Computed values

ZnCo2S4 (space group Fd-3m) was studied in r²SCAN, where its vibrational entropy at 50 K equals 6.3 J/(mol K), its vibrational entropy at 100 K equals 32.2 J/(mol K), its vibrational entropy at 200 K equals 98.0 J/(mol K), its vibrational entropy at 298 K equals 153.3 J/(mol K), its vibrational entropy at 600 K equals 265.3 J/(mol K) and its vibrational entropy at 1000 K equals 352.1 J/(mol K).
Within r2SCAN+rVV10, HgCd4S5 (space group R3m) is found to have a constant-volume heat capacity (Cv, 50 K) of 93 J/(mol K), a constant-volume heat capacity (Cv, 100 K) of 154 J/(mol K), a constant-volume heat capacity (Cv, 200 K) of 214 J/(mol K), a constant-volume heat capacity (Cv, 298 K) of 232 J/(mol K), a constant-volume heat capacity (Cv, 600 K) of 245 J/(mol K) and a constant-volume heat capacity (Cv, 1000 K) of 248 J/(mol K).
A15 Nb3Rh was studied in r²SCAN, where its orientation-averaged linear thermal expansion coefficient α_L(300 K) equals 5.634 ×10⁻⁶ K⁻¹, its heat-capacity-weighted average of the mode Grüneisen parameters at 300 K equals 1.541, its heat capacity at constant pressure (300 K) equals 97.28 J/(mol K) and its absolute entropy at 298.15 K equals 132.36 J/(mol K).
Y8AuAs3Te4 (space group R-3m) was studied in r2SCAN+rVV10, where its distance to the convex hull equals 38 meV atom⁻¹, its cohesive energy equals 5.23 eV atom⁻¹, its DOS at the Fermi level equals 0.43 per eV per atom, its unrenormalized Sommerfeld coefficient γ_0 equals 16.3 mJ/(mol K²), its calculated density equals 6.33 g/cm³ and its formation energy with SOC equals -1.626 eV atom⁻¹.
Within PBEsol+DMFT, Ta2NbSn3Se6 (space group P-62m) is found to have a linear specific heat coefficient γ of 14.62 mJ/(mol K²).
Within r²SCAN, Hf5TiRu4 (space group P4/mmm) is found to have a distance to the convex hull of 18 meV atom⁻¹, a cohesive energy of 6.84 eV atom⁻¹, a DOS at the Fermi level of 0.48 per eV per atom, an unrenormalized Sommerfeld coefficient γ_0 of 11.2 mJ/(mol K²), a calculated density of 12.8 g/cm³ and a formation energy with SOC of -0.686 eV atom⁻¹.
Ni8ZnGe2 (space group Immm) was studied in r²SCAN, where its distance to the convex hull equals 65 meV atom⁻¹, its cohesive energy equals 4.38 eV atom⁻¹, its DOS at the Fermi level equals 0.62 per eV per atom, its unrenormalized Sommerfeld coefficient γ_0 equals 15.9 mJ/(mol K²) and its calculated density equals 8.92 g/cm³.
Ba2CuHfS5 (space group Cmc21) was studied in r2SCAN+rVV10, where its distance to the convex hull equals 66 meV atom⁻¹, its cohesive energy equals 5.16 eV atom⁻¹, its DOS at the Fermi level equals 0.36 per eV per atom, its unrenormalized Sommerfeld coefficient γ_0 equals 7.65 mJ/(mol K²), its calculated density equals 5.17 g/cm³ and its formation energy with SOC equals -1.755 eV atom⁻¹.
Within r²SCAN, AuScSnS3 (space group Cmcm) is found to have a vibrational entropy at 50 K of 35.4 J/(mol K), a vibrational entropy at 100 K of 83.4 J/(mol K), a vibrational entropy at 200 K of 160.2 J/(mol K), a vibrational entropy at 298 K of 213.6 J/(mol K), a vibrational entropy at 600 K of 313.8 J/(mol K) and a vibrational entropy at 1000 K of 389.4 J/(mol K).
Ca2CrSbO6 (space group P21/c) was studied in r2SCAN+U, where its vibrational entropy at 50 K equals 6 J/(mol K), its vibrational entropy at 100 K equals 34 J/(mol K), its vibrational entropy at 200 K equals 109 J/(mol K), its vibrational entropy at 298 K equals 178 J/(mol K), its vibrational entropy at 600 K equals 328 J/(mol K) and its vibrational entropy at 1000 K equals 449 J/(mol K).
Within r²SCAN, Ba6Au2In (space group Immm) is found to have a distance to the convex hull of 15 meV atom⁻¹, a cohesive energy of 2.89 eV atom⁻¹, a DOS at the Fermi level of 0.74 per eV per atom, an unrenormalized Sommerfeld coefficient γ_0 of 15.75 mJ/(mol K²), a calculated density of 5.76 g/cm³ and a formation energy with SOC of -0.510 eV atom⁻¹.
Within PBEsol+DMFT, Co8Pt (space group I4/mmm) is found to have a linear specific heat coefficient γ of 116.10 mJ/(mol K²).
Ba3Ti2O6 (space group I4/mmm) was studied in PBEsol+DMFT, where its linear specific heat coefficient γ equals 16.13 mJ/(mol K²).
La3Au4Ge4 (space group C2/m) was studied in r²SCAN, where its distance to the convex hull equals 0.0 meV atom⁻¹, its cohesive energy equals 4.56 eV atom⁻¹, its DOS at the Fermi level equals 0.33 per eV per atom, its unrenormalized Sommerfeld coefficient γ_0 equals 8.6 mJ/(mol K²), its calculated density equals 9.96 g/cm³ and its formation energy with SOC equals -0.850 eV atom⁻¹.
Cu8ZnIn2 (space group Immm) was studied in r²SCAN, where its distance to the convex hull equals 38 meV atom⁻¹, its cohesive energy equals 3.41 eV atom⁻¹, its DOS at the Fermi level equals 0.28 per eV per atom, its unrenormalized Sommerfeld coefficient γ_0 equals 7.4 mJ/(mol K²) and its calculated density equals 8.79 g/cm³.
Within r2SCAN+rVV10, harmonic, Ni3GaTe2 (space group P63/mmc) is found to have a maximum phonon frequency (r2SCAN) of 332 cm^-1, a lattice vibrational entropy (r2SCAN, T = 298 K) of 210.6 J/(mol K) and a r2SCAN+vdW most imaginary phonon frequency (negative, or 0 if there are no imaginary modes) of 0 cm^-1.
Within r²SCAN, Bi3O4F (space group P2/c) is found to have a constant-volume heat capacity (Cv, 50 K) of 57.6 J/(mol K), a constant-volume heat capacity (Cv, 100 K) of 103.2 J/(mol K), a constant-volume heat capacity (Cv, 200 K) of 148.8 J/(mol K), a constant-volume heat capacity (Cv, 298 K) of 170.4 J/(mol K), a constant-volume heat capacity (Cv, 600 K) of 191.2 J/(mol K) and a constant-volume heat capacity (Cv, 1000 K) of 196.0 J/(mol K).
CaPd2Al3 (space group P6/mmm) was studied in r²SCAN, where its distance to the convex hull equals 49 meV atom⁻¹, its cohesive energy equals 4.27 eV atom⁻¹, its DOS at the Fermi level equals 0.51 per eV per atom, its unrenormalized Sommerfeld coefficient γ_0 equals 7.20 mJ/(mol K²) and its calculated density equals 5.16 g/cm³.
FeTa4Se4 (space group Pbam) was studied in r2SCAN+rVV10, where its distance to the convex hull equals 2 meV atom⁻¹, its cohesive energy equals 6.13 eV atom⁻¹, its DOS at the Fermi level equals 0.34 per eV per atom, its unrenormalized Sommerfeld coefficient γ_0 equals 7.20 mJ/(mol K²), its calculated density equals 9.11 g/cm³ and its formation energy with SOC equals -0.677 eV atom⁻¹.
Within PBEsol+DMFT, Heusler TaCo2Al is found to have a linear specific heat coefficient γ of 19.448 mJ/(mol K²).
Within r²SCAN, SrMn2B6 (space group Immm) is found to have a distance to the convex hull of 83 meV atom⁻¹, a cohesive energy of 5.44 eV atom⁻¹, a DOS at the Fermi level of 0.19 per eV per atom, an unrenormalized Sommerfeld coefficient γ_0 of 4.14 mJ/(mol K²) and a calculated density of 5.03 g/cm³.
Within r²SCAN, schiavinatoite (BNbO4) is found to have a min. optical phonon freq. at Γ (imag. as negative) of 152.0 cm^-1, an orientation-averaged linear thermal expansion coefficient α_L(300 K) of 3.153 ×10⁻⁶ K⁻¹, a linear thermal expansion coefficient perpendicular to the c axis at 300 K of 3.303 ×10⁻⁶ K⁻¹, a c-axis coefficient of thermal expansion (CTE) at 300 K of 2.852 ×10⁻⁶ K⁻¹, a heat-capacity-weighted average of the mode Grüneisen parameters at 300 K of 0.930 and a heat capacity at constant pressure (300 K) of 89.52 J/(mol K).
Within r²SCAN, MgAg7Zn4 (space group P-1) is found to have a distance to the convex hull of 21 meV atom⁻¹, a cohesive energy of 2.36 eV atom⁻¹, a DOS at the Fermi level of 0.24 per eV per atom, an unrenormalized Sommerfeld coefficient γ_0 of 6.8 mJ/(mol K²) and a calculated density of 8.86 g/cm³.
Within r²SCAN, LaCuO3 (space group Ama2) is found to have a constant-volume heat capacity (Cv, 50 K) of 16.0 J/(mol K), a constant-volume heat capacity (Cv, 100 K) of 43.0 J/(mol K), a constant-volume heat capacity (Cv, 200 K) of 80.0 J/(mol K), a constant-volume heat capacity (Cv, 298 K) of 98.5 J/(mol K), a constant-volume heat capacity (Cv, 600 K) of 117.0 J/(mol K) and a constant-volume heat capacity (Cv, 1000 K) of 122.0 J/(mol K).